Calculated properties

Formula & Space group & Case & Theory & Result & experimental value \\
\hline
NaCl-type KI & - & - & r²SCAN+D3 & bulk modulus 14 GPa & bulk modulus 11.9 GPa \\
CeTl$_2$Sb$_2$S$_6$ & C2/m, No. 12 & - & r²SCAN+rVV10 shifted to the HSE06 gap & refractive index at 589 nm (nearly perpendicular to the ab plane) 3.34; refractive index at 589 nm (at 7° from a) 3.93; refractive index at 589 nm (along b) 4.23 & - \\
SrPuBr6 & R-3 & - & r²SCAN+rVV10 & net moment 0.50 μB per atom & - \\
Zn$_2$Ag$_4$La$_3$ & C2/m, No. 12 & - & r2SCAN & mean Bader charge (La) 1.42 e; mean Bader charge (Ag) -0.86 e; mean Bader charge (Zn) -0.42 e & - \\
NbTiCaTlO$_6$ & R3, No. 146 & - & r2SCAN & net moment 0.00 μB per atom & - \\
CaScPt2Al & I-4m2 & - & r2SCAN & absorption of a small sphere in water (400 to 700 nm) 21 μm²/μm³; absorption of a small sphere in water (700 to 1350 nm) 8.0 μm²/μm³ & - \\
In2CO & R-3m & - & vdW-DF2 & density of states within about 0.2 eV of the Fermi level 0.147 states/eV per atom & - \\
petedunnite (ZnCaSi$_2$O$_6$) & - & temp. 300 K & r2SCAN & lattice thermal conductivity (a) 4.2 W/(m K); lattice thermal conductivity (b) 3.8 W/(m K); lattice thermal conductivity (c) 7.5 W/(m K) & - \\
CdZnSi2As4 & I-4 & (110) surface, ending in As over ZnSi, from the bulk band edges & r2SCAN & surface ionization energy 5.28 eV & - \\
Ti4ZnAl3 & P4/mmm & - & r2SCAN & states at the Fermi level 0.58 per eV per atom & - \\
Ni$_2$SiO$_4$ spinel & - & substitutional iridium on the silicon site, substitution level 1/4 & PBEsol+DMFT & largest lasting moment of a d shell in the paramagnet 1.865 μB; largest instantaneous moment of a d shell 1.905 μB & - \\
MnMgSiO$_5$ & P$\bar{1}$, No. 2 & - & r²SCAN+U & volume 9.9 Å³ per atom & - \\